BeNiSc (space group Cmcm) by DFT (r2SCAN) -> cell volume V (24 atoms) 310.8 Å³, volume per atom 12.95 Å³
MgNiMnO9P2 (space group Pnma) by r2SCAN+U -> cell volume 607.0 Å³, number of atoms in the cell 56, volume per atom 10.84 Å³